Computed values

AlGaAg2O4 in No. 12; PET-OMAD-S+D3(BJ) (machine-learned potential); unit cell volume: 169.0 Å³; number of formula units Z: 2
TiW2 in Fmmm; DFT (r2SCAN); volume of the unit cell: 190.2 Å³; number of atoms in the cell: 12
GaAl3S6 in No. 146; WC; unit cell volume (hexagonal axes): 529.7 Å³; number of formula units Z: 3
Ga4TeS3H4 in No. 1; r²SCAN+D3(BJ); cell volume V (Z = 1): 242.4 Å³
chalcopyrite AlGaN2; DFT (r2SCAN); unit cell volume: 174.2 Å³; number of formula units Z: 4; volume per atom: 10.89 Å³
Zn2SrSb2 in No. 164; DFT-PBEsol; unit cell volume: 131.9 Å³; number of formula units Z: 1
Sn2ZrHfSe2Te6 in No. 6; rev-vdW-DF2; unit-cell volume: 364.5 Å³; number of formula units Z: 1
TlSbP2Se6 in No. 4; r²SCAN+rVV10; volume of the unit cell: 540.8 Å³; number of atoms in the cell: 20; volume per atom: 27.04 Å³
4H-gold in No. 194; EAM (force field); unit-cell volume (4 atoms): 68.03 Å³
Ca3BaSbTe2Cl in No. 71; DFT-PBEsol; unit cell volume: 528.8 Å³; number of formula units Z: 2
WMo3O12 in No. 1; DFT (r2SCAN); cell volume: 211.4 Å³; number of atoms in the cell: 16
alamosite (lead(II) metasilicate); hybrid DFT (HSE06); unit cell volume: 917.4 Å³; number of formula units Z: 12